{"formula": "monoclinic ZrLi4S4", "sg": "C2/m", "xc": "r²SCAN", "density ρ [g/cm³]": 2.37, "energy relative to the most stable decomposition products [meV/atom]": 39, "energy of cohesion [eV/atom]": 4.27}
{"formula": "orthorhombic PdRb2C2", "sg": "Pbcn", "xc": "r²SCAN+rVV10", "density ρ [g/cm³]": 3.86, "energy of cohesion [eV/atom]": 4.32}
{"formula": "SrMg2Ge2", "sg": "I4/mmm", "xc": "r²SCAN", "density ρ [g/cm³]": 4.00, "energy relative to the most stable decomposition products [meV/atom]": -9, "energy of cohesion [eV/atom]": 3.12, "Fermi-level density of states [per eV per atom]": 0.23}
{"formula": "orthorhombic CrCeO2N", "sg": "Pnma", "xc": "r²SCAN", "density ρ [g/cm³]": 7.01, "energy relative to the most stable decomposition products [meV/atom]": 136, "energy of cohesion [eV/atom]": 6.03}
{"formula": "NaPtB", "sg": "P-6m2", "xc": "r²SCAN", "density ρ [g/cm³]": 7.54, "energy relative to the most stable decomposition products [meV/atom]": 98, "energy of cohesion [eV/atom]": 4.58, "Fermi-level density of states [per eV per atom]": 0.28}
{"formula": "rhombohedral MgS2O6", "sg": "R-3", "xc": "PBE", "density ρ [g/cm³]": 2.43, "energy relative to the most stable decomposition products [meV/atom]": 24, "energy of cohesion [eV/atom]": 4.54}
{"formula": "monoclinic CdBi2Se4", "sg": "C2/m", "xc": "r²SCAN+rVV10", "density ρ [g/cm³]": 7.31, "energy relative to the most stable decomposition products [meV/atom]": 5, "energy of cohesion [eV/atom]": 2.98}
{"formula": "monoclinic TlCoS2O8", "sg": "C2/m", "xc": "r²SCAN", "density ρ [g/cm³]": 4.45, "energy of cohesion [eV/atom]": 4.32}
{"formula": "monoclinic Cu3FeC4N4", "sg": "Cm", "xc": "r²SCAN", "density ρ [g/cm³]": 3.24, "energy relative to the most stable decomposition products [meV/atom]": 436, "energy of cohesion [eV/atom]": 5.09}
{"formula": "tetragonal Ta3TiC4", "sg": "I4/mmm", "xc": "r²SCAN", "density ρ [g/cm³]": 12.19, "energy of cohesion [eV/atom]": 8.19, "Fermi-level density of states [per eV per atom]": 0.30}
{"formula": "orthorhombic Tl2GeI4", "sg": "Pbca", "xc": "r²SCAN+rVV10", "density ρ [g/cm³]": 5.82, "energy relative to the most stable decomposition products [meV/atom]": 54, "energy of cohesion [eV/atom]": 2.58}
{"formula": "YPd2Ga2", "sg": "I4/mmm", "xc": "r²SCAN", "density ρ [g/cm³]": 8.06, "energy of cohesion [eV/atom]": 4.42, "Fermi-level density of states [per eV per atom]": 0.65}